Calculated properties

A defect pair of a Ga-for-Zr substitution and a Ta-for-Zr substitution in monoclinic ZrO₂ was studied in PBE0, where its metastable E(−1/−2) - E_VBM equals 5.59 eV.